Q: What does r2SCAN meta-GGA give for Ba5Ti2N6 in #2?
A: The position of the strongest infrared absorption band is 594 1/cm, the IR intensity of the most intense mode is 3361 km/mol, the total IR intensity is 17567 km/mol and the frequency of the highest polar LO mode is 765 1/cm.

Q: What does r2SCAN+rVV10 and r2SCAN give for Rb2ZnI4 (rubidium tetraiodozincate) in #11?
A: The position of the strongest infrared absorption band is 175 1/cm, the IR intensity of the most intense mode is 71.4 km/mol, the total IR intensity is 370 km/mol and the frequency of the highest polar LO mode is 198 1/cm.

Q: What does r2SCAN meta-GGA give for Y2(CN2)3 (yttrium cyanamide) in #167?
A: The position of the strongest infrared absorption band is 2079 1/cm, the IR intensity of the most intense mode is 12747 km/mol, the total IR intensity is 18842 km/mol and the frequency of the highest polar LO mode is 2253 1/cm.

Q: What does r2SCAN+rVV10 and r2SCAN give for VO(PO4) (oxovanadium(V) phosphate) in #85?
A: The position of the strongest infrared absorption band is 994 1/cm, the IR intensity of the most intense mode is 5564 km/mol, the total IR intensity is 10723 km/mol and the frequency of the highest polar LO mode is 1221 1/cm.

Task: estimate the r2SCAN meta-GGA result for ilmenite-type CuVO3 in #148.
Answer: position of the strongest infrared absorption band 581 1/cm, IR intensity of the most intense mode 2687 km/mol, total IR intensity 6254 km/mol and frequency of the highest polar LO mode 711 1/cm

Task: estimate the r2SCAN meta-GGA result for KZrSnF7 in #53.
Answer: position of the strongest infrared absorption band 413 1/cm, IR intensity of the most intense mode 849 km/mol, total IR intensity 3639 km/mol and frequency of the highest polar LO mode 561 1/cm

Q: What does r2SCAN meta-GGA give for MgPtF6 in #148?
A: The position of the strongest infrared absorption band is 581 1/cm, the IR intensity of the most intense mode is 849 km/mol, the total IR intensity is 2080 km/mol and the frequency of the highest polar LO mode is 669 1/cm.

Q: What does r2SCAN meta-GGA give for Zn2BeO3 in #44?
A: The position of the strongest infrared absorption band is 471 1/cm, the IR intensity of the most intense mode is 812 km/mol, the total IR intensity is 3793 km/mol and the frequency of the highest polar LO mode is 883 1/cm.

Q: What does r2SCAN+U and HSE06 give for Sr2Mn(BO3)2 in #12?
A: The position of the strongest infrared absorption band is 1258 1/cm, the IR intensity of the most intense mode is 2580 km/mol, the total IR intensity is 7904 km/mol and the frequency of the highest polar LO mode is 1384 1/cm.

Q: What does r2SCAN meta-GGA give for Ba2CaWN4 in #70?
A: The position of the strongest infrared absorption band is 710 1/cm, the IR intensity of the most intense mode is 2361 km/mol, the total IR intensity is 8427 km/mol and the frequency of the highest polar LO mode is 906 1/cm.

Task: estimate the r2SCAN meta-GGA result for γ-trisilicon tetranitride.
Answer: position of the strongest infrared absorption band 612 1/cm, IR intensity of the most intense mode 7180 km/mol, total IR intensity 10482 km/mol and frequency of the highest polar LO mode 1054 1/cm

Q: What does r2SCAN meta-GGA give for tetragonal hafnium fluoride?
A: The position of the strongest infrared absorption band is 482 1/cm, the IR intensity of the most intense mode is 319 km/mol, the total IR intensity is 1871 km/mol and the frequency of the highest polar LO mode is 648 1/cm.

Q: What does r2SCAN+rVV10 and r2SCAN give for SrGeSe2 in #26?
A: The position of the strongest infrared absorption band is 106 1/cm, the IR intensity of the most intense mode is 513 km/mol, the total IR intensity is 1095 km/mol and the frequency of the highest polar LO mode is 265 1/cm.

Task: estimate the r2SCAN meta-GGA result for CaB12H12 (calcium closo-dodecaborate) in #15.
Answer: position of the strongest infrared absorption band 2577 1/cm, IR intensity of the most intense mode 1464 km/mol, total IR intensity 5723 km/mol and frequency of the highest polar LO mode 2650 1/cm

Q: What does r2SCAN meta-GGA give for Sr2IrNbO6 in #12?
A: The position of the strongest infrared absorption band is 588 1/cm, the IR intensity of the most intense mode is 2861 km/mol, the total IR intensity is 13423 km/mol and the frequency of the highest polar LO mode is 757 1/cm.

Task: estimate the r2SCAN meta-GGA result for Cd4BeS5 in #82.
Answer: position of the strongest infrared absorption band 479 1/cm, IR intensity of the most intense mode 1192 km/mol, total IR intensity 3663 km/mol and frequency of the highest polar LO mode 507 1/cm

Q: What does r2SCAN+rVV10 and PBEsol+U give for Bi6MnTe10 in #166?
A: The position of the strongest infrared absorption band is 71 1/cm, the IR intensity of the most intense mode is 3985 km/mol, the total IR intensity is 7532 km/mol and the frequency of the highest polar LO mode is 156 1/cm.

Q: What does r2SCAN meta-GGA give for Cs3TiF7 in #127?
A: The position of the strongest infrared absorption band is 552 1/cm, the IR intensity of the most intense mode is 1510 km/mol, the total IR intensity is 3186 km/mol and the frequency of the highest polar LO mode is 637 1/cm.

Task: estimate the r2SCAN meta-GGA result for KBrO3 (potassium bromate) in #160.
Answer: position of the strongest infrared absorption band 767 1/cm, IR intensity of the most intense mode 1099 km/mol, total IR intensity 1548 km/mol and frequency of the highest polar LO mode 840 1/cm

Task: estimate the r2SCAN meta-GGA result for CaMg4S5 in #12.
Answer: position of the strongest infrared absorption band 207 1/cm, IR intensity of the most intense mode 1075 km/mol, total IR intensity 5460 km/mol and frequency of the highest polar LO mode 400 1/cm

Task: estimate the r2SCAN meta-GGA result for SrCu2GeSe4 in Ama2.
Answer: position of the strongest infrared absorption band 258 1/cm, IR intensity of the most intense mode 154 km/mol, total IR intensity 1092 km/mol and frequency of the highest polar LO mode 284 1/cm

Task: estimate the r2SCAN meta-GGA result for LiSi2B in #137.
Answer: position of the strongest infrared absorption band 618 1/cm, IR intensity of the most intense mode 494 km/mol, total IR intensity 2180 km/mol and frequency of the highest polar LO mode 692 1/cm

Q: What does r2SCAN+U and HSE06 give for KNaMnSi4O10 in #2?
A: The position of the strongest infrared absorption band is 984 1/cm, the IR intensity of the most intense mode is 1731 km/mol, the total IR intensity is 10714 km/mol and the frequency of the highest polar LO mode is 1181 1/cm.

Q: What does r2SCAN+rVV10 and r2SCAN give for W2MoTe4Se2 in P3m1?
A: The position of the strongest infrared absorption band is 242 1/cm, the IR intensity of the most intense mode is 286 km/mol, the total IR intensity is 452 km/mol and the frequency of the highest polar LO mode is 296 1/cm.